Computed values

Q: What does DFT-r2SCAN give for tetragonal HfFeIn<sub>5</sub> [P4/mmm, #123]?
A: The unit cell volume (Z = 1) is 149.5 Å³.

Q: What does DFT-r2SCAN give for orthorhombic Co<sub>9</sub>Pd [Amm2, #38]?
A: The volume of the unit cell (Z = 2) is 223.0 Å³ and the volume per atom is 11.15 Å³.

Task: estimate the HISS result for monoclinic Hg<sub>6</sub>SSe<sub>2</sub>Te<sub>3</sub> [Pm, #6].
Answer: cell volume V 371.8 Å³ and number of atoms in the cell 12

Task: estimate the DFT-PBEsol result for CsLuC2O6 [C2/c].
Answer: cell volume (Z = 4) 603.0 Å³

Task: estimate the DFT-r2SCAN result for tetragonal CsCuF<sub>3</sub> [I4/mcm, #140].
Answer: unit-cell volume 328.5 Å³ and number of formula units Z 4

Q: What does DFT-r2SCAN give for trigonal Ni<sub>2</sub>V<sub>4</sub>O<sub>9</sub> [P-3c1, #165]?
A: The unit cell volume (30 atoms) is 290.4 Å³.

Task: estimate the PET-MAD-S 1.6 (machine-learned potential) result for tetragonal CuCd<sub>2</sub>GaTe<sub>4</sub> [I-4, #82].
Answer: cell volume 496.6 Å³ and number of atoms in the cell 16

Q: What does DFT-r2SCAN give for InSb-I?
A: The unit cell volume is 282.2 Å³ and the number of atoms in the cell is 8.